With r2SCAN+U, we obtain for CrMgO3 (space group P-1) an electron mass (at 4° from [1−1−1]) of 2.0 m_e, an electron mass (at 23° from [110]) of 8.3 m_e and an electron mass (at 19° from [101]) of 13 m_e. Calculations on mobile electrons in half-Heusler PbAuDy with HSE06 yield a Seebeck coefficient at 600 K (doping 1e+18 per cm³) of -29 μV/K, a Seebeck coefficient at 600 K (doping 1e+19 per cm³) of -60 μV/K, a Seebeck coefficient at 600 K (doping 1e+20 per cm³) of -165 μV/K and a Seebeck coefficient at 600 K (doping 1e+21 per cm³) of -60 μV/K.